DFT results

| Crystal | Space group | Case | Method | Remark | Result |
|---|---|---|---|---|---|
| Ac2AsH2Cl | P-3m1 | - | DFT-r2SCAN | - | theoretical lowest direct bandgap including spin-orbit interaction 1.74 eV |
| glassy 37.8Ga₂O₃-30.3In₂O₃-18.5SnO₂-13.4ZnO (mol%) | - | - | r2SCAN+rVV10 | a learned potential made the glass | average Born effective charge of Ga 2.96 e; average Born effective charge of In 3.27 e; average Born effective charge of O -2.06 e; average Born effective charge of Sn 3.95 e; average Born effective charge of Zn 2.17 e |
| CuAlCr4Te8 | F-43m | at 600 K | r2SCAN+rVV10 | - | phonon frequency at which cumulative κ_lat reaches 50% of the total 37 cm⁻¹; phonon frequency at which cumulative κ_lat reaches 90% of the total 76 cm⁻¹ |
| MgIrGa4 | C2/m | - | DFT-r2SCAN | - | magnesium electric field gradient (Vzz) -0.57 ×10²¹ V/m²; (Vxx − Vyy)/Vzz at the Mg site 0.21; abs(CQ) for Mg 2.73 MHz; highest nuclear quadrupole resonance frequency of magnesium 0.813 MHz |
| Ga5N2P2Sb | R3m | (11-20) surface, 5.5 Å film | DFT-r2SCAN | - | mean nearest-neighbour distance 2.112 Å; distance between the top and bottom atomic planes of the slab 4.911 Å; minimum nearest-neighbour distance 1.865 Å |
| BaMnSn₂Br₈ | P-1, no. 2 | - | r2SCAN+U+rVV10 | - | electron band mass 1.20 m_e |
| Zr2Pt2AlSb | I-42d | - | DFT-r2SCAN | - | energy above the hull (EAH) 0.0 meV per atom; crystal binding energy relative to isolated atoms 5.98 eV/atom; density 9.58 g/cm^3; formation energy per atom including spin-orbit coupling -1.165 eV/atom |
| RhNb₃Se₆ | P6₃22, no. 182 | - | DFT-r2SCAN | - | ε1 at 633 nm 11; absorptive part ε2 of the complex permittivity for 633 nm light 11 |